Computed values

Q: What does r2SCAN give for La₃In₇ in Cmmm?
A: The conventional cell volume (20 atoms) is 554.6 Å³ and the volume per atom is 27.73 Å³.

Task: estimate the MACE-MPA-0 (machine-learned potential) result for HfC₂ in P6/mmm.
Answer: cell volume V 27.68 Å³ and number of formula units Z 1